{"compound": "MnInTiTe3", "space_group": "P21/m", "method": "r2SCAN+rVV10", "unit cell volume [Å³]": 326.4, "number of formula units Z": 2}
{"compound": "Cu₁₆MgCd₇Si₈S₃₂", "space_group": "Cm", "method": "HSE06", "unit cell volume (128 atoms) [Å³]": 2487, "volume per atom [Å³]": 19.43}
{"compound": "Ir₄Ni₃PdGe₃Si₅", "space_group": "Pm", "method": "PET-OMat-S (machine-learned potential)", "unit cell volume (16 atoms) [Å³]": 230.0}
{"compound": "WHfS₄", "space_group": "P-3m1", "method": "PBE+D3(BJ)", "unit cell volume (Z = 2) [Å³]": 231.5}
{"compound": "W₂AlInO₈", "space_group": "Cm", "method": "r2SCAN", "unit cell volume (24 atoms) [Å³]": 262.1}
{"compound": "tausonite (strontium titanate)", "method": "LDA", "unit cell volume [Å³]": 57.25, "number of formula units Z": 1}
{"compound": "Ba₃Pd₆Pb₅", "space_group": "Immm", "method": "PBEsol", "unit cell volume [Å³]": 680.4, "number of atoms in the cell": 28, "volume per atom [Å³]": 24.30}
{"compound": "Pr₅NiPb₃", "space_group": "P6₃/mcm", "method": "r2SCAN", "unit cell volume (Z = 2) [Å³]": 553.1}
{"compound": "La7PS5", "space_group": "Cmcm", "method": "r2SCAN+rVV10", "unit cell volume (52 atoms) [Å³]": 1360, "volume per atom [Å³]": 26.15}
{"compound": "Na₂LiSbSe₄", "space_group": "I-4", "method": "r2SCAN", "unit cell volume [Å³]": 443.6, "number of formula units Z": 2}
{"compound": "CaRuO₄F", "space_group": "C2/m", "method": "HISS", "unit cell volume (28 atoms) [Å³]": 476.7}
{"compound": "Li₂CaS₂", "space_group": "P-3m1", "method": "r2SCAN+rVV10", "unit cell volume (5 atoms) [Å³]": 91.40}
{"compound": "In4AlP5", "space_group": "R3m", "method": "SevenNet-l3i5 (machine-learned potential)", "unit cell volume (hexagonal axes) [Å³]": 758.1, "number of formula units Z": 3, "volume per atom [Å³]": 25.27}
{"compound": "ZnGa₄Sn", "space_group": "C2/m", "method": "r2SCAN", "unit cell volume [Å³]": 479.3, "number of formula units Z": 4, "volume per atom [Å³]": 19.97}
{"compound": "Ir₂Ni₂GeSi", "space_group": "P4mm", "method": "r2SCAN", "unit cell volume [Å³]": 76.19, "number of formula units Z": 1}
{"compound": "Lu₂Si₂Se₇", "space_group": "C2/m", "method": "r2SCAN", "unit cell volume [Å³]": 606.6, "number of formula units Z": 2}